Measurements on MgGeO3 (ilmenite, R-3) find a bulk modulus of 195 GPa (powder, isothermal, diamond anvil cell XRD). MgGeO3 (magnesium metagermanate) in #11 was studied in r2SCAN+rVV10, where its incompressibility equals 70 GPa.
Y3Mg3CuGa2 in #189 was studied in r²SCAN, where its incompressibility equals 65 GPa.
Within r²SCAN, SrAu4Ga8Si in P4mm is found to have an incompressibility of 83 GPa.
La4CuAu3 in Pmm2 was studied in r²SCAN, where its incompressibility equals 65 GPa.
K2MgSiTe4 in I-42m was studied in r²SCAN, where its incompressibility equals 20 GPa.
As measured, SnS (alpha) has a bulk modulus of 36.6 GPa. SnS in Cmc21 was studied in r2SCAN+rVV10, where its incompressibility equals 29 GPa.
Mg6ZnIn in #123 was studied in r²SCAN, where its incompressibility equals 45 GPa.
CH4LiN3 (lithium guanidinate) in #14 was studied in r2SCAN+rVV10, where its incompressibility equals 33 GPa.